Crystal; Space group; Method; Result
SrCaMgTe₃; C2/c, no. 15; PET-OMat-S (machine-learned potential); "unit cell volume 780.1 Å³; number of atoms in the cell 24; volume per atom 32.50 Å³"
Pt5PdCo6; Immm; DFT-PBEsol; unit-cell volume (Z = 2) 309.7 Å³